DFT results

Crystal; Symmetry; Case; Functional; Sommerfeld coefficient [mJ/(mol K²)]
cubic perovskite BaMoO₃; Pm3̄m, no. 221; (001) plane strained biaxially by +2.4%; PBEsol+DMFT; 9.775
Ta2MoAlN2; P4/nmm; -; PBEsol+DMFT; 3.222
tetragonal AuV₈; I4/mmm, no. 139; -; PBEsol+DMFT; 27.657
tetragonal NbPd₂Pt; I4/mmm, no. 139; -; PBEsol+DMFT; 5.408
orthorhombic AlLa₂Ni₂; Immm, no. 71; -; PBEsol+DMFT; 10.985
tetragonal Co₃Nb₂RuSi₄; P4̄m2, no. 115; at a pressure of 15 GPa; PBEsol+DMFT; 10.21
GeNi₃Te₂; -; 2D sheet, bilayer, 180° twist, Te on top of Te; PBEsol+DMFT; 8.298
tetragonal CCdNi₂Ru; P4/mmm, no. 123; -; PBEsol+DMFT; 4.965
tetragonal Li₂MoTe₄; I4̄2m, no. 121; at a pressure of 4 GPa; PBEsol+DMFT; 0.616
tetragonal Pt₄Ru₅; I4/mmm, no. 139; under uniaxial strain of +3% in the [110] direction, other dimensions fixed; PBEsol+DMFT; 23.022
orthorhombic AsCoIrLaP; C222, no. 21; -; PBEsol+DMFT; 11.955
tetragonal AgHf₂Nb; P4/mmm, no. 123; -; PBEsol+DMFT; 9.492
tetragonal La₂O₂Ta₂TiZn; P4̄m2, no. 115; -; PBEsol+DMFT; 26.248
RuPtAl2; Pmmm; -; PBEsol+DMFT; 1.972
cubic InNiSb(1 1 0) surface; F4̄3m, no. 216; 4.4 Å thin film; PBEsol+DMFT; 5.061
cubic BNi₆Sc₂; Fm3̄m, no. 225; -; PBEsol+DMFT; 34.542